{"formula": "IrB", "sg": "P63/mmc", "xc": "DFT (r2SCAN)", "cell volume V [Å³]": 41.68, "number of formula units Z": 2}
{"formula": "IrPtAl2", "sg": "P4/mmm", "xc": "optPBE-vdW", "cell volume V [Å³]": 57.41, "number of atoms in the cell": 4}
{"formula": "InAl₂AsSb₂", "sg": "Imm2", "xc": "DFT-PBEsol", "cell volume V [Å³]": 342.5, "number of atoms in the cell": 12, "volume per atom [Å³]": 28.54}
{"formula": "Sc4Sb2BiP", "sg": "P-3m1", "xc": "BEEF-vdW", "cell volume V [Å³]": 196.2, "number of atoms in the cell": 8, "volume per atom [Å³]": 24.53}
{"formula": "intermetallic YCo", "sg": "Cmcm", "xc": "WC", "cell volume V [Å³]": 153.6, "number of formula units Z": 4, "volume per atom [Å³]": 19.19}
{"formula": "TaAl2B6", "sg": "R-3m", "xc": "PET-OMAD-S (machine-learned potential)", "cell volume V (hexagonal axes) [Å³]": 236.0, "number of atoms in the cell": 27}
{"formula": "C₂₄H₄₀N₂O₄", "sg": "P-1", "xc": "r2SCAN+rVV10", "cell volume V [Å³]": 550.2, "number of formula units Z": 1}
{"formula": "intermetallic Ir₄Cu₃", "sg": "R3", "xc": "hybrid DFT (HSE06)", "cell volume V (hexagonal axes) [Å³]": 277.5, "number of atoms in the cell": 21}
{"formula": "intermetallic TiCoAl₂", "sg": "Fm-3m", "xc": "EAM (force field)", "cell volume V [Å³]": 251.3, "number of formula units Z": 4}
{"formula": "chromium molybdenum nitride CrMoN₂", "sg": "Pmm2", "xc": "DFT-PBE", "remark": "doubtful", "cell volume V [Å³]": 36.68, "number of formula units Z": 1}
{"formula": "BeN₂ (beryllium dinitride)", "sg": "P6₃/m", "xc": "r2SCAN+rVV10", "cell volume V (12 atoms) [Å³]": 111.6, "volume per atom [Å³]": 9.300}
{"formula": "indium gallium phosphide InGa₄P₅", "sg": "I-4m2", "xc": "r2SCAN+SOC", "cell volume V [Å³]": 425.6, "number of atoms in the cell": 20}
{"formula": "Ca4BiTe2Br", "sg": "I4/mmm", "xc": "r2SCAN+D4", "cell volume V (16 atoms) [Å³]": 509.6}
{"formula": "nitratine (NaNO3)", "sg": "R-3c", "xc": "DFT (LDA)", "cell volume V (hexagonal axes) [Å³]": 337.2, "number of formula units Z": 6}
{"formula": "La₆As₂SbBi₃", "sg": "C2/m", "xc": "PET-MAD-S 1.6 (machine-learned potential)", "cell volume V (24 atoms) [Å³]": 812.2}
{"formula": "silver bismuth sulfide AgBi₅S₈", "sg": "F-43m", "xc": "r2SCAN+rVV10", "cell volume V (Z = 4) [Å³]": 1545, "volume per atom [Å³]": 27.59}